DFT (r2SCAN) run on La3Ge2Si (Pnma), (010) surface (remark: on (010)) finished: barrier to splitting gaseous N2 in r2SCAN = 0.00 eV
DFT (r2SCAN) run on CrMn7Si2B3 (Pmmn), (1 0 2) surface plane (remark: on (102), next to Mn) finished: barrier to splitting gaseous N2 in r2SCAN = 0.31 eV